Calculated properties

| Compound | Space group | Functional | Energy above hull [meV/atom] | Cohesive energy [eV/atom] | States at Fermi level [per eV per atom] | Unenhanced Sommerfeld coefficient [mJ/(mol K²)] | Density [g/cm³] | Formation energy with spin-orbit coupling [eV/atom] |
|---|---|---|---|---|---|---|---|---|
| AlAu₃La₂ | Pmm2, No. 25 | DFT (r2SCAN) | 8 | 4.49 | 0.64 | 9.06 | 10.26 | -0.892 |